First-principles data

Formula, Symmetry, Theory, Unit-cell volume (Z = 2) [Å³]
NbFe4Al5, Cmmm, r2SCAN, 250.6